Calculations on a Cl_Se center in Ba₂P₂Se₆ (barium hexaselenohypodiphosphate) in P2₁/c (Wyckoff 4e, x = 0.15, y = 0.2, z = 0.96) with HSE06 hybrid DFT (remark: further charges may be stable) yield a (+/−) thermodynamic transition level above the valence band edge of 1.47 eV and a (+/−) thermodynamic transition level below the conduction band edge of 1.66 eV.

With r2SCAN with HSE06 band edges, we obtain for a N_O center in BeMgO₂ in Pna2₁ (at (0.11, 0.15, 0.43), Wyckoff 4a) a (0/−) thermodynamic transition level above the valence band edge of 2.85 eV and a (0/−) thermodynamic transition level below the conduction band edge of 3.70 eV.

With HSE06 hybrid DFT, we obtain for interstitial Ca in dolomite CaMg(CO3)2 in R-3 (remark: further charges may be stable) a (2+/+) thermodynamic transition level above the valence band edge of 4.17 eV, a (2+/+) thermodynamic transition level below the conduction band edge of 3.04 eV, a (+/0) thermodynamic transition level above the valence band edge of 4.79 eV and a (+/0) thermodynamic transition level below the conduction band edge of 2.42 eV.

With HSE06 hybrid DFT, we obtain for a Co_Zr center in Zr₃Y₄O₁₂ in P-1 (at (0, 0, 0), Wyckoff 1a) (remark: further charges may be stable) a (0/−) thermodynamic transition level above the valence band edge of 1.34 eV and a (0/−) thermodynamic transition level below the conduction band edge of 4.49 eV.